rock-salt NbC [Fm-3m, no. 225]; Meep, on r2SCAN+rVV10; extinction ratio of the wire-grid polariser at a wavelength of 248 nm: 35.4 dB; wire-grid polarizer transmittance at 248 nm: 45 %
BaZn2GaGe [I4mm]; r2SCAN (remark: metallic, and in good metals electrons carry most of the heat); Wiedemann–Franz estimate of the electron thermal conductivity in PBEsol at 300 K: 30 W/m-K; K/G: 1.47; speed of sound (longitudinal): 4.16 km/s; transverse elastic wave velocity vt: 2.48 km/s; average elastic wave velocity vm: 2.75 km/s; θ_Debye: 294 K; lower limit of lattice thermal conductivity: 0.65 W/m-K
Tl3O4 [Fd-3m, no. 227]; r2SCAN; minimum Tl–O interatomic distance: 2.30 Å
Sn2Pb4SiO8 [I-4m2, no. 119]; r2SCAN+rVV10; formation enthalpy: -1.7 eV/atom